First-principles data

1. Ca2Zn3Se5 [R3m]: MACE-MPA-0 (machine-learned potential) unit cell volume (hexagonal axes) 845.3 Å³, number of formula units Z 3
2. Nb2PtAl3 [R-3m]: PBEsol+SOC volume of the unit cell (hexagonal axes, 18 atoms) 277.7 Å³
3. bismuth-V: PBE+D4 cell volume (2 atoms) 60.84 Å³, volume per atom 30.42 Å³
4. cubic germanium telluride [Fm-3m]: r²SCAN unit cell volume (8 atoms) 211.0 Å³
5. Al2In2PAsSb2 [Amm2]: GGA-PBEsol unit-cell volume 443.7 Å³, number of atoms in the cell 16
6. RuNi2Si6 [Immm]: PET-OMat-S (machine-learned potential) unit cell volume (18 atoms) 250.4 Å³
7. LiNbOsSn [F-43m]: PET-OMAD-S (machine-learned potential) volume of the unit cell 249.7 Å³, number of formula units Z 4, volume per atom 15.61 Å³
8. CdZn3Se3Te [R3m]: GGA-PBEsol volume of the unit cell (hexagonal axes) 603.9 Å³, number of formula units Z 3